Simulation summary

* Dy(IO3)3 [P21/c]: G0W0 from r2SCAN (remark: 4f levels left out) calculated minimum direct gap minus fundamental gap from G0W0, excluding exciton binding 0.06 eV
* InGeSe$_{3}$ [R-3]: G0W0 from r2SCAN calculated minimum direct gap minus fundamental gap from G0W0, excluding exciton binding 0.37 eV